DFT results

When K4BeAs2 in #166 is calculated with r2SCAN, the calculated density is 2.18 g cm⁻³, the formation energy with respect to competing phases is -67 meV atom⁻¹ and the energy of cohesion is 2.41 eV per atom.